Simulation summary

[DFT-r2SCAN] YCo6Si4 (space group P-6m2, no. 187): ΔHf = -0.5 eV atom⁻¹
[r2SCAN+U] SrMgCr(PO4)2 (space group P-1): ΔHf = -2.8 eV atom⁻¹